r2SCAN run on Tl2ZnMg3Y2Gd (space group #38) finished: average partial charge on gadolinium by Bader partitioning = 1.36 e, average partial charge on yttrium by Bader partitioning = 1.54 e, average partial charge on magnesium by Bader partitioning = 1.30 e, average partial charge on zinc by Bader partitioning = -3.07 e, average partial charge on thallium by Bader partitioning = -2.64 e
r2SCAN run on AuCoTa (space group #107) finished: average partial charge on tantalum by Bader partitioning = 1.37 e, average partial charge on cobalt by Bader partitioning = -0.34 e, average partial charge on gold by Bader partitioning = -1.02 e